| crystal | symmetry | functional | remark | E$_{mix}$ (ref. Ta$_{3}$Fe and Ti$_{3}$Fe, both Pm$\bar{3}$n) [meV atom⁻¹] |
|---|---|---|---|---|
| Fe$_{2}$Ti$_{5}$Ta | P$\bar{4}$m2, tetragonal | r²SCAN | doubtful: the cell and its end members may not have kept one structure | -5.435 |